First-principles data

Task: estimate the r2SCAN result for tetragonal lithium barium manganese arsenide (Li2BaMn2As3) (#115).
Answer: unit cell volume 171.6 Å³ and number of formula units Z 1

Task: estimate the PBE result for tetragonal indium gallium arsenide (In2GaAs3) (#119).
Answer: unit cell volume (Z = 2) 331.5 Å³

Q: What does BEEF-vdW give for LaAuS2 (Pnnm)?
A: The unit cell volume (Z = 2) is 210.5 Å³.

Q: What does rVV10 give for orthorhombic CoTeMoO6 (#18) (remark: not the ground state)?
A: The unit cell volume (Z = 2) is 239.5 Å³ and the volume per atom is 13.31 Å³.

Task: estimate the r2SCAN+rVV10 result for tetragonal InClF2 (#136).
Answer: unit cell volume 276.2 Å³, number of atoms in the cell 16 and volume per atom 17.26 Å³

Q: What does r2SCAN+U give for monoclinic iron protactinium oxide (Fe2PaO4) (#12)?
A: The unit cell volume is 195.9 Å³ and the number of atoms in the cell is 14.

Task: estimate the r2SCAN result for hexagonal In3N2As (#186).
Answer: unit cell volume 231.2 Å³, number of atoms in the cell 12 and volume per atom 19.27 Å³

Task: estimate the MACE-MPA-0 (machine-learned potential) result for tetragonal BaSr2ZnSb2O (#107).
Answer: unit cell volume (14 atoms) 456.1 Å³

Task: estimate the r2SCAN+rVV10 result for Bi2Hg4TaF12 (P1).
Answer: unit cell volume (57 atoms) 1015 Å³

Q: What does r2SCAN give for trigonal aluminum niobium nitride (Al35NbN36) (#156)?
A: The unit cell volume is 757.4 Å³ and the number of atoms in the cell is 72.

Q: What does SevenNet-l3i5 (machine-learned potential) give for tetragonal zirconium palladium nickel germanide (ZrPd2NiGe2) (#115)?
A: The unit cell volume is 96.32 Å³ and the number of atoms in the cell is 6.

Q: What does LDA give for monoclinic Sc2B3N5 (#5)?
A: The unit cell volume (Z = 2) is 168.7 Å³.

Q: What does LDA give for In2Ga2Sb3As (P3m1)?
A: The unit cell volume is 234.6 Å³ and the number of formula units Z is 1.

Task: estimate the PBE result for tetragonal europium zinc selenide (Eu2ZnSe3) (#139).
Answer: unit cell volume (12 atoms) 320.5 Å³

Task: estimate the PBEsol result for tetragonal Co-Pt compound CoPt4 (#139).
Answer: unit cell volume (10 atoms) 142.1 Å³

Q: What does r2SCAN+rVV10 give for cadmium telluride?
A: The unit cell volume is 277.8 Å³ and the number of formula units Z is 4.

Q: What does PBE+D3(BJ) give for monoclinic Sb4SSe2Te3 (#8)?
A: The unit cell volume (20 atoms) is 566.0 Å³ and the volume per atom is 28.30 Å³.

Q: What does PET-OMAD-S (machine-learned potential) give for α-cristobalite-like carbon dioxide?
A: The unit cell volume is 90.33 Å³, the number of atoms in the cell is 12 and the volume per atom is 7.528 Å³.

Task: estimate the PBE result for monoclinic sodium scandium gold oxide (NaSc2AuO4) (#12).
Answer: unit cell volume 229.5 Å³ and number of formula units Z 2

Q: What does PBE give for hcp Ag (P63/mmc)?
A: The unit cell volume (2 atoms) is 35.78 Å³.

Q: What does PET-OMat-S (machine-learned potential) give for tetragonal In2GaBAs4 (#82)?
A: The unit cell volume (Z = 2) is 372.9 Å³.

Task: estimate the SOGGA result for rhombohedral W-Al compound WAl5 (#155).
Answer: unit cell volume (hexagonal axes, Z = 3) 271.7 Å³

Q: What does r2SCAN give for hexagonal lanthanum neodymium oxide (La5Nd2O10) (#194)?
A: The unit cell volume (Z = 2) is 558.3 Å³.

Task: estimate the SevenNet-0 (machine-learned potential) result for cubic rubidium cadmium trifluoride (#221).
Answer: unit cell volume 91.60 Å³, number of formula units Z 1 and volume per atom 18.32 Å³